DFT results

| formula | space group | theory | mean atomic volume [A^3/atom] |
|---|---|---|---|
| LaFe2Al2B | P4/mmm | r²SCAN | 15.9 |